We ran r2SCAN on cubic SrLa2O4 [Fd-3m, #227] and found that its isochoric molar heat capacity at 50 K is 34.3 J/(mol K), its isochoric molar heat capacity at 100 K is 81.2 J/(mol K), its isochoric molar heat capacity at 200 K is 133.7 J/(mol K), its isochoric molar heat capacity at 298 K is 153.3 J/(mol K), its isochoric molar heat capacity at 600 K is 168.7 J/(mol K) and its isochoric molar heat capacity at 1000 K is 172.2 J/(mol K). We ran PBEsol+DMFT on orthorhombic NiPt [Pmma, #51] (under 3 GPa) and found that its γel is 17.034 mJ/(mol K²). In experiments on Pt0.5Ni0.5 (alloy, disordered fcc, Fm-3m) at ambient pressure, the Sommerfeld coefficient is 12.81 mJ/(mol K²) (polycrystal, disordered, low-temperature specific heat). When tetragonal NiMn4N5 [I4/m, #87] is calculated with r2SCAN, harmonic, at constant volume, the CV(298 K) from r2SCAN harmonic phonons is 201 J/(mol K). When monoclinic La5As4Te [C2/m, #12] is calculated with r2SCAN+rVV10, the energy above the convex hull is 0.0 meV atom⁻¹, the cohesive energy Ec is 5.47 eV atom⁻¹, the D(EF) is 0.25 per eV per atom, the γ_band is 5.8 mJ/(mol K²), the mass density is 6.17 g/cm³ and the heat of formation with spin-orbit effects included is -1.877 eV atom⁻¹. We ran r2SCAN on orthorhombic K3(CO3)2 [Pnnm, #58] and found that its energy above the convex hull is 47 meV atom⁻¹, its cohesive energy Ec is 4.89 eV atom⁻¹, its D(EF) is 0.78 per eV per atom, its γ_band is 20.2 mJ/(mol K²) and its mass density is 2.11 g/cm³. When cubic TiNiRhCu [F-43m, #216] is calculated with r2SCAN, the energy above the convex hull is 88 meV atom⁻¹, the cohesive energy Ec is 5.10 eV atom⁻¹, the D(EF) is 0.38 per eV per atom, the γ_band is 3.60 mJ/(mol K²) and the mass density is 8.88 g/cm³. When orthorhombic LaY2S3 [Immm, #71] is calculated with r2SCAN, the energy above the convex hull is 21 meV atom⁻¹, the cohesive energy Ec is 5.81 eV atom⁻¹, the D(EF) is 0.49 per eV per atom, the γ_band is 6.96 mJ/(mol K²) and the mass density is 5.06 g/cm³. We ran r2SCAN on Fe3Al2Si [P63/mmc] and found that its energy above the convex hull is 0.0 meV atom⁻¹, its cohesive energy Ec is 4.58 eV atom⁻¹, its D(EF) is 0.37 per eV per atom, its γ_band is 5.16 mJ/(mol K²) and its mass density is 5.53 g/cm³. When Nb21S8 [I4/m] is calculated with r2SCAN, the energy above the convex hull is 7 meV atom⁻¹, the cohesive energy Ec is 6.14 eV atom⁻¹, the D(EF) is 0.57 per eV per atom, the γ_band is 38.9 mJ/(mol K²) and the mass density is 7.67 g/cm³. When amorphous Si57Al16Mg16Sr11 oxide is calculated with r2SCAN+rVV10 (remark: a learned potential made the glass), the vibrational entropy S_vib at 300 K is 1.89 k_B per atom and the phonon zero-point energy is 93.8 meV atom⁻¹. When GeSb4Te6S [P-3m1] is calculated with r2SCAN+rVV10, the isochoric molar heat capacity at 50 K is 167 J/(mol K), the isochoric molar heat capacity at 100 K is 251 J/(mol K), the isochoric molar heat capacity at 200 K is 286 J/(mol K), the isochoric molar heat capacity at 298 K is 293 J/(mol K), the isochoric molar heat capacity at 600 K is 298 J/(mol K) and the isochoric molar heat capacity at 1000 K is 299 J/(mol K). We ran r2SCAN, harmonic, at constant volume on cubic BaHg [Pm-3m, #221] and found that its CV(298 K) from r2SCAN harmonic phonons is 49.6 J/(mol K).